compound, symmetry, theory, net magnetic moment μ [μB per atom]
Cs₂CrPu₃O₁₂, "R3̄m, no. 166", r2SCAN, 0.44